{"compound": "HfK2SeSnTe3", "space_group": "#6", "method": "SevenNet-l3i5 (machine-learned potential)", "unit cell volume (8 atoms) [Å³]": 269.3}
{"compound": "CoCuAl2", "space_group": "P4/mmm", "method": "DFT-PBEsol", "volume of the unit cell [Å³]": 48.23, "number of atoms in the cell": 4}
{"compound": "PtZr8", "space_group": "#139", "method": "DFT (r2SCAN)", "unit cell volume (Z = 2) [Å³]": 391.5, "volume per atom [Å³]": 21.75}
{"compound": "Ac2BaGeSe2", "space_group": "#59", "method": "r2SCAN+rVV10", "cell volume V [Å³]": 410.4, "number of formula units Z": 2}
{"compound": "InO6Y3", "space_group": "#206", "method": "hybrid DFT (HSE06)", "volume of the unit cell (Z = 8) [Å³]": 1154}
{"compound": "C2Cs2", "space_group": "#71", "method": "r2SCAN+rVV10", "volume of the unit cell [Å³]": 274.1, "number of formula units Z": 2}
{"compound": "Hf2NTl", "space_group": "#194", "method": "DFT (r2SCAN)", "volume of the conventional unit cell [Å³]": 135.7, "number of formula units Z": 2}
{"compound": "A15 Cr3Si", "method": "rev-vdW-DF2", "cell volume (8 atoms) [Å³]": 90.68, "volume per atom [Å³]": 11.34}
{"compound": "AuIn2LuO6", "space_group": "#2", "method": "SCAN+rVV10", "conventional cell volume (Z = 1) [Å³]": 125.5}
{"compound": "Hf3NbS8", "space_group": "P-3m1", "method": "rVV10", "cell volume [Å³]": 263.3, "number of formula units Z": 1}
{"compound": "ordered Zr0.5Ti0.5O2", "space_group": "#119", "method": "DFT-PBEsol", "unit-cell volume [Å³]": 152.6, "number of atoms in the cell": 12, "volume per atom [Å³]": 12.72}
{"compound": "F5MnV", "space_group": "#15", "method": "r2SCAN+U", "conventional cell volume (Z = 4) [Å³]": 366.0}
{"compound": "B6Ca", "space_group": "#221", "method": "DFT-PBE", "cell volume V [Å³]": 71.40, "number of atoms in the cell": 7}
{"compound": "In2Ga2AlN5", "space_group": "R3m", "method": "DFT-PBEsol", "unit cell volume (hexagonal axes) [Å³]": 383.6, "number of atoms in the cell": 30, "volume per atom [Å³]": 12.79}
{"compound": "Cu3TaSSe3", "space_group": "R3m", "method": "DFT-PBEsol", "unit cell volume (hexagonal axes) [Å³]": 513.7, "number of atoms in the cell": 24}
{"compound": "OsSn", "space_group": "#198", "method": "DFT (r2SCAN)", "conventional cell volume [Å³]": 139.2, "number of formula units Z": 4}
{"compound": "NSc2", "space_group": "#186", "method": "HSE12", "unit cell volume (Z = 2) [Å³]": 95.40}
{"compound": "SnGeSi2O8", "space_group": "P1", "method": "SevenNet-l3i5+D3(BJ) (machine-learned potential)", "conventional cell volume [Å³]": 196.6, "number of formula units Z": 1, "volume per atom [Å³]": 16.38}
{"compound": "BiMg35O36", "space_group": "I4/mmm", "method": "DFT (r2SCAN)", "cell volume V [Å³]": 1384, "number of atoms in the cell": 144}
{"compound": "GaNV3", "space_group": "#63", "method": "DFT (r2SCAN)", "unit-cell volume [Å³]": 236.8, "number of atoms in the cell": 20}
{"compound": "Cl3CuGaI", "space_group": "#1", "method": "r2SCAN+rVV10", "conventional cell volume (6 atoms) [Å³]": 163.1}
{"compound": "Au2Br7Rb", "space_group": "#15", "method": "r2SCAN+rVV10", "cell volume [Å³]": 1284, "number of formula units Z": 4, "volume per atom [Å³]": 32.11}
{"compound": "GeSi2Sn", "space_group": "#160", "method": "GFN1-xTB (tight binding)", "volume of the unit cell (hexagonal axes) [Å³]": 294.9, "number of formula units Z": 3}
{"compound": "CuGaCr2Se6", "space_group": "R3", "method": "DFT-PBEsol", "cell volume (hexagonal axes, 30 atoms) [Å³]": 578.3, "volume per atom [Å³]": 19.28}